Q: What does r2SCAN+rVV10 give for LiIn3 (Pm-3m)?
A: The width of the photon-energy interval showing hyperbolic behaviour is 0.00 eV, the chroma √(a*² + b*²) is 2, the L* colour parameter is 95, the color coordinate a* is -1, the colour coordinate b* is 2 and the smallest principal plasma frequency ħω_p is 9.02 eV.

Task: estimate the r2SCAN result for Ta2VSiC (Cmcm).
Answer: width of the photon-energy interval showing hyperbolic behaviour 0.00 eV, chroma √(a*² + b*²) 4, L* colour parameter 77, color coordinate a* -1, colour coordinate b* 3 and smallest principal plasma frequency ħω_p 3.04 eV

Q: What does r2SCAN give for MgHg2 intermetallic (I4/mmm)?
A: The width of the photon-energy interval showing hyperbolic behaviour is 0.00 eV, the chroma √(a*² + b*²) is 2, the L* colour parameter is 90, the color coordinate a* is 0.00, the colour coordinate b* is -2 and the smallest principal plasma frequency ħω_p is 5.84 eV.

Q: What does r2SCAN give for Li7Sn2 intermetallic (Cmmm)?
A: The width of the photon-energy interval showing hyperbolic behaviour is 0.38 eV, the chroma √(a*² + b*²) is 4, the L* colour parameter is 77, the color coordinate a* is -2, the colour coordinate b* is 4 and the smallest principal plasma frequency ħω_p is 1.24 eV.

Task: estimate the r2SCAN+rVV10 result for the lithium copper telluride LiCuTe2 (Pmm2).
Answer: width of the photon-energy interval showing hyperbolic behaviour 1.50 eV, chroma √(a*² + b*²) 12, L* colour parameter 69, color coordinate a* 0.00, colour coordinate b* 12 and smallest principal plasma frequency ħω_p 1.47 eV

Q: What does r2SCAN give for Zr2BCl2 (P-3m1)?
A: The width of the photon-energy interval showing hyperbolic behaviour is 0.89 eV, the chroma √(a*² + b*²) is 19, the L* colour parameter is 59, the color coordinate a* is 13, the colour coordinate b* is 14 and the smallest principal plasma frequency ħω_p is 0.48 eV.

Task: estimate the r2SCAN+rVV10 result for Zr3N2S (P63/mmc).
Answer: width of the photon-energy interval showing hyperbolic behaviour 0.00 eV, chroma √(a*² + b*²) 6, L* colour parameter 89, color coordinate a* -3, colour coordinate b* 6 and smallest principal plasma frequency ħω_p 3.17 eV

Q: What does r2SCAN give for the indium niobium molybdenum sulfide In4NbMoS4 (P-6m2)?
A: The width of the photon-energy interval showing hyperbolic behaviour is 0.27 eV, the chroma √(a*² + b*²) is 9, the L* colour parameter is 77, the color coordinate a* is 7, the colour coordinate b* is 5 and the smallest principal plasma frequency ħω_p is 1.17 eV.

Q: What does r2SCAN give for the iron aluminum silicide Fe2AlSi (Fm-3m)?
A: The width of the photon-energy interval showing hyperbolic behaviour is 0.00 eV, the chroma √(a*² + b*²) is 6, the L* colour parameter is 75, the color coordinate a* is -3, the colour coordinate b* is 5 and the smallest principal plasma frequency ħω_p is 5.32 eV.

Task: estimate the r2SCAN result for SrPdSn3 intermetallic (I4mm).
Answer: width of the photon-energy interval showing hyperbolic behaviour 0.00 eV, L* colour parameter 80 and smallest principal plasma frequency ħω_p 3.87 eV

Q: What does r2SCAN give for cubic Laves phase SrPd2?
A: The width of the photon-energy interval showing hyperbolic behaviour is 0.00 eV, the chroma √(a*² + b*²) is 13, the L* colour parameter is 81, the color coordinate a* is -5, the colour coordinate b* is 12 and the smallest principal plasma frequency ħω_p is 2.88 eV.

Q: What does r2SCAN+rVV10 give for the hafnium telluride HfTe3 (P21/m)?
A: The width of the photon-energy interval showing hyperbolic behaviour is 0.38 eV, the chroma √(a*² + b*²) is 8, the L* colour parameter is 68, the color coordinate a* is 1, the colour coordinate b* is 7 and the smallest principal plasma frequency ħω_p is 0.80 eV.

Task: estimate the r2SCAN+rVV10 result for Mg2PtZn intermetallic (Fm-3m).
Answer: width of the photon-energy interval showing hyperbolic behaviour 0.00 eV, chroma √(a*² + b*²) 4, L* colour parameter 91, color coordinate a* -4, colour coordinate b* 1 and smallest principal plasma frequency ħω_p 7.95 eV

Task: estimate the r2SCAN result for CaMgIn intermetallic (Pnma).
Answer: width of the photon-energy interval showing hyperbolic behaviour 0.00 eV, chroma √(a*² + b*²) 4, L* colour parameter 83, color coordinate a* 2, colour coordinate b* 3 and smallest principal plasma frequency ħω_p 3.23 eV

Q: What does r2SCAN give for Sr2Pt2Cd (Immm)?
A: The width of the photon-energy interval showing hyperbolic behaviour is 0.00 eV, the chroma √(a*² + b*²) is 3, the L* colour parameter is 71, the color coordinate a* is -3, the colour coordinate b* is 1 and the smallest principal plasma frequency ħω_p is 3.69 eV.

Q: What does r2SCAN give for the hafnium palladium silicide HfPdSi (Pnma)?
A: The width of the photon-energy interval showing hyperbolic behaviour is 0.00 eV, the chroma √(a*² + b*²) is 7, the L* colour parameter is 78, the color coordinate a* is 3, the colour coordinate b* is 6 and the solar absorptance of a flat surface is 46 %.

Q: What does r2SCAN give for the barium germanide BaGe5 (Imma)?
A: The width of the photon-energy interval showing hyperbolic behaviour is 0.77 eV, the chroma √(a*² + b*²) is 3, the L* colour parameter is 80, the color coordinate a* is 1, the colour coordinate b* is -3 and the smallest principal plasma frequency ħω_p is 1.86 eV.

Task: estimate the r2SCAN+rVV10 result for BaAu2Bi2 intermetallic (P4/nmm).
Answer: width of the photon-energy interval showing hyperbolic behaviour 0.00 eV, chroma √(a*² + b*²) 5, L* colour parameter 77, color coordinate a* 1, colour coordinate b* 5 and smallest principal plasma frequency ħω_p 2.48 eV

Task: estimate the r2SCAN+rVV10 result for SrAuZn (Pnma).
Answer: width of the photon-energy interval showing hyperbolic behaviour 0.00 eV, chroma √(a*² + b*²) 6, L* colour parameter 79, color coordinate a* 0.00, colour coordinate b* -6 and smallest principal plasma frequency ħω_p 3.71 eV

Task: estimate the r2SCAN result for OsO2Cl (P4/mmm).
Answer: width of the photon-energy interval showing hyperbolic behaviour 0.00 eV, chroma √(a*² + b*²) 26, L* colour parameter 94, color coordinate a* -3, colour coordinate b* 26 and smallest principal plasma frequency ħω_p 3.92 eV

Q: What does r2SCAN+rVV10 give for LiIn3Bi intermetallic (Cm)?
A: The width of the photon-energy interval showing hyperbolic behaviour is 0.00 eV, the chroma √(a*² + b*²) is 1, the L* colour parameter is 89, the color coordinate a* is 1, the colour coordinate b* is 0.00 and the smallest principal plasma frequency ħω_p is 4.07 eV.

Task: estimate the r2SCAN result for YCdInSn (Pmmm).
Answer: width of the photon-energy interval showing hyperbolic behaviour 0.00 eV, chroma √(a*² + b*²) 2, L* colour parameter 85, color coordinate a* 2, colour coordinate b* 1 and smallest principal plasma frequency ħω_p 5.92 eV

Task: estimate the r2SCAN result for LiCdIn intermetallic (Pmma).
Answer: width of the photon-energy interval showing hyperbolic behaviour 0.00 eV, chroma √(a*² + b*²) 2, L* colour parameter 88, color coordinate a* -1, colour coordinate b* -2 and smallest principal plasma frequency ħω_p 4.42 eV

Task: estimate the r2SCAN result for Pt4In4Al (R-3m).
Answer: width of the photon-energy interval showing hyperbolic behaviour 0.00 eV, chroma √(a*² + b*²) 10, L* colour parameter 81, color coordinate a* 1, colour coordinate b* 10 and smallest principal plasma frequency ħω_p 5.39 eV